formula & symmetry & functional & result \\
\hline
monoclinic CdMnCl₂ & #12 & WC & unit cell volume (Z = 2) 172.2 Å³ \\
α-cristobalite SiO₂ & - & DFT-PBEsol & unit cell volume 179.3 Å³; number of formula units Z 4 \\
BeGeAs2 & R3m & DFT-PBE & unit cell volume (hexagonal axes, 12 atoms) 244.5 Å³; volume per atom 20.37 Å³ \\
Fe3P4Se2 & P21/c & DFT (r2SCAN) & unit cell volume (18 atoms) 249.3 Å³ \\